## Ca2AuBi (Fm-3m), (001)-plane biaxial strain: -1.5%
PET-OMat-S (machine-learned potential) results
lowest q = 0 optical phonon frequency ν_opt (minus sign if imaginary): 41.94 cm^-1

## Al4CN2O (I-42m)
DFT (r2SCAN) results
lowest q = 0 optical phonon frequency ν_opt (minus sign if imaginary): 317.2 cm^-1
mean phonon thermal conductivity κ_ph at a temperature of 300 K: 90.19 W/m·K
in-plane (⊥ c) lattice thermal conductivity at 300 K: 90.74 W/m·K
lattice contribution to the c-axis thermal conductivity at 300 K: 89.08 W/m·K
average lattice thermal conductivity of the isotopically pure crystal at 300 K: 90.33 W/m·K

## LaScCu2O2Te2 (P4mm)
DFT (r2SCAN) results
remark: doubtful
lowest q = 0 optical phonon frequency ν_opt (minus sign if imaginary): 33.13 cm^-1

## Ga2AlBAs4 (P3m1)
hybrid DFT (HSE06) results
lowest q = 0 optical phonon frequency ν_opt (minus sign if imaginary): 55.20 cm^-1

## ZrMoN (P4/nmm), under 8 GPa
DFT (r2SCAN) results
lowest q = 0 optical phonon frequency ν_opt (minus sign if imaginary): 140.6 cm^-1

## MgMn2HgTe4 (Pm)
PET-OMat-S (machine-learned potential) results
remark: not the ground state
lowest q = 0 optical phonon frequency ν_opt (minus sign if imaginary): 23.37 cm^-1

## L10 CoPt (P4/mmm), +2.4% uniaxial deformation along [110]
MACE-MPA-0 (machine-learned potential) results
lowest q = 0 optical phonon frequency ν_opt (minus sign if imaginary): 137.2 cm^-1

## Al4P3As (R3m)
GFN1-xTB (tight binding) results
lowest q = 0 optical phonon frequency ν_opt (minus sign if imaginary): 55.47 cm^-1